Calculated properties

formula & functional & magnetic moment per formula unit [μB] \\
\hline
beta-Li3CrF6 & r2SCAN+U & 3.0 \\